{"compound": "RhPb2", "space_group": "I4/mcm", "method": "SevenNet-l3i5 (machine-learned potential)", "volume of the unit cell [Å³]": 276.2, "number of formula units Z": 4}
{"compound": "VP", "space_group": "P63/mmc", "method": "r²SCAN", "unit cell volume (8 atoms) [Å³]": 109.5, "volume per atom [Å³]": 13.68}
{"compound": "orthorhombic Sr2Ga3", "space_group": "#63", "method": "r²SCAN", "volume of the unit cell [Å³]": 557.6, "number of formula units Z": 4}
{"compound": "NaAlO2", "space_group": "P63/mmc", "method": "GGA-PBEsol", "unit cell volume (8 atoms) [Å³]": 89.63}